According to PBEsol, ZrPt6Ag (P4/mmm) has a DOS within ~0.2 eV of E$_F$ of 0.843 states/eV per atom, a shear modulus (VRH average) of 86.97 GPa, a polycrystalline Young's modulus (Hill) of 233.1 GPa, a second-order elastic constant C$_{11}$ of 325.6 GPa, a second-order elastic constant C$_{12}$ of 202.1 GPa and a second-order elastic constant C$_{13}$ of 200.5 GPa.

At the r²SCAN level, a C-for-N substitution (site 4 of 4) in Zr$_3$Ti$_4$N$_7$ (R$\bar{3}$m, rhombohedral) (14.3% C) shows an a-axis length of 3.129 angstrom, a lattice constant c of 53.19 angstrom, a ⟨d$_{NN}$⟩ (dopant site, 6-fold coordination) of 2.262 angstrom and a relative change in volume per atom of 1.372 %.

At the r2SCAN and r2SCAN+rVV10 level, SiSe2 (I-42d) shows a highest linear electro-optical (Pockels) coefficient of 3.92 pm/V, a maximum electro-optic figure of merit n³r of 57.3 pm/V and a highest n³r normalized by the relative permittivity in the field direction of 7.16 pm/V.

According to HSE06, GaCr$_2$Te$_4$ (Fd$\bar{3}$m, cubic) has a calculated bandgap of 0.00 eV.

At the r²SCAN level, Gd$_2$RuAl$_3$ (P6$_3$/mmc, hexagonal) shows a number of 3p electrons per aluminum atom in filled states of 2.2 and a centre of gravity of the occupied Al 3p states with respect to the Fermi energy of -2.74 eV.

At the PBEsol+DMFT level, a Ti-for-Pt substitution in cubic Pt$_3$Al (16.7% Ti) shows a largest screened d-shell local moment in the paramagnetic phase of 0.487 μB and a largest unscreened (instantaneous) d-shell local moment of 1.615 μB.

According to HSE06 with spin–orbit coupling, conduction electrons in Bi$_2$Ge$_3$S$_6$ (C2/m, monoclinic) has a Seebeck coefficient at 300 K and a carrier concentration of 1e+18 cm⁻³ of -340 μV K⁻¹, a Seebeck coefficient at 300 K and a carrier concentration of 1e+19 cm⁻³ of -160 μV K⁻¹, a Seebeck coefficient at 300 K and a carrier concentration of 1e+20 cm⁻³ of -35 μV K⁻¹ and a Seebeck coefficient at 300 K and a carrier concentration of 1e+21 cm⁻³ of -29 μV K⁻¹.

According to r²SCAN, Li$_4$Ca$_3$Si$_2$N$_6$ (C2/m, monoclinic) (at 600 K) has a phononic part of the thermal conductivity of 2.5 W/(m·K), an isotopically pure lattice thermal conductivity of 2.5 W/(m·K), a lattice contribution to the thermal conductivity with 100 nm grains of 2.3 W/(m·K), a phonon thermal diffusivity of 0.73 mm²/s, a C$_V$ per unit volume of 3.36 MJ/(m³ K) and a mode-heat-capacity-weighted average anharmonic linewidth as a percentage of frequency of 5.1.

At the HSE06 with spin–orbit coupling level, p-type carriers in SrZnSn (P6$_3$/mmc, hexagonal) shows a largest ratio of power factor to scattering time at 300 K of 2.1 ×10¹⁰ W/(m K² s), a largest ratio of power factor to scattering time at 600 K of 7.4 ×10¹⁰ W/(m K² s) and a largest ratio of power factor to scattering time at 900 K of 14 ×10¹⁰ W/(m K² s).

According to HSE06+D3(BJ), a two-dimensional crystal of TaW$_4$S$_8$Se$_2$ (Cm, monoclinic) (1 layer) has a DOS within ~0.2 eV of E$_F$ of 0.162 states/eV per atom.

At the r²SCAN level, AuSc4Se2S (P2/m) shows a volume-normalised absorption cross-section of a small spherical particle in water over 400–700 nm of 30 μm²/μm³ and a volume-normalised absorption cross-section of a small spherical particle in water over 700–1350 nm of 9.2 μm²/μm³.

At the r2SCAN+rVV10 level, rhombohedral Al$_2$O$_3$(0001) covered by orthorhombic LaRh(010) shows a shortest interatomic distance across the interface of 2.47 angstrom and an interface dipole potential of -0.04 eV.

At the HSE06 level, LiCa2AgCl6 (R3) shows a formation energy from the elements of -2.02 eV atom⁻¹.

At the r²SCAN level, YZr$_2$Ru$_3$ (P4/mmm, tetragonal) shows a N_4d(E$_F$) of Y in states/(eV·Y atom) of 0.23, a N_4d(E$_F$) of Zr in states/(eV·Zr atom) of 0.20 and a N_4d(E$_F$) of Ru in states/(eV·Ru atom) of 0.24.

According to r2SCAN+rVV10, amorphous Ge$_{32}$Se$_{28}$As$_{20}$Te$_{20}$ (remark: a learned potential made the glass) has a harmonic c$_V$ at 500 K of 0.285 J g⁻¹ K⁻¹ and a harmonic c$_V$ at 600 K of 0.287 J g⁻¹ K⁻¹.

According to r²SCAN, the (010) surface of Gd2Cu(SO4)2(TeO3)2 (P-1) (ending in O over O and GdSO2Te) has a scalar surface stress ½ Tr f (positive if tensile) of 0.0 N/m.

At the r2SCAN+rVV10 level, C$_{18}$H$_6$Ag$_2$N$_{14}$ (P2$_1$/c, monoclinic) shows a m$_h$* (DOS) of 11 mₑ, a hole effective density of states (Nv) at 300 K of 8.9e+20 per cm³ and a VB1–VB2 splitting of 0.00 eV.

At the r²SCAN level, LaVO$_4$ (I4$_1$/a, tetragonal) (at 1.5 GPa) shows a min. optical phonon freq. at Γ (imag. as negative) of 106.2 cm⁻¹, a mean electronic dielectric constant ε$_∞$ of 4.515, a static refractive index n(0) averaged over directions of 2.125 and a birefringence Δn (n$_e$ − n$_o$) of -0.062.

At the r2SCAN with HSE06 band edges level, Si on N's site in Li8N2Te (I41md) (in the growth that favours it most) (remark: further charges may be stable) shows a formation energy E$_f$ of the defect with charge +3 for a Fermi level at the top of the valence band of 0.64 eV, a formation energy E$_f$ of the defect with charge 0 for a Fermi level at the top of the valence band of 3.86 eV and a formation energy E$_f$ of the defect with charge -1 for a Fermi level at the top of the valence band of 5.86 eV.

According to SevenNet-0 (machine-learned potential), Sc$_4$Co$_3$ (R$\bar{3}$m, rhombohedral) has a min. optical phonon freq. at Γ (imag. as negative) of 63.56 cm⁻¹.

According to DD-RSH-CAM, a native O interstitial in baddeleyite-type TaON has a (+4/+3) CTL above the VBM of 0.81 eV, a (+4/+3) CTL below the CBM of 2.58 eV, a (+3/+2) CTL above the VBM of 1.01 eV and a (+3/+2) CTL below the CBM of 2.37 eV.

At the r2SCAN with HSE06's shift level, amorphous Se$_{51}$As$_{22}$S$_{22}$Ge$_5$ (remark: a learned potential made the glass; this method failed a lab check: Tauc gap, between like materials) shows a calculated Tauc gap of 1.746 eV.

According to r2SCAN+rVV10 with HSE06 band edges, the cubic BP(110)/tetragonal SnO$_2$(110) heterointerface has a valence band offset ΔE$_v$ (positive if lower in SnO$_2$) of 2.42 eV and a conduction band offset ΔE$_c$ (positive if lower in SnO$_2$) of 1.52 eV.

At the PBEsol level, Si9C (R3m) (remark: without LO-TO splitting) shows a highest-frequency Γ mode without LO–TO splitting of 724 cm⁻¹.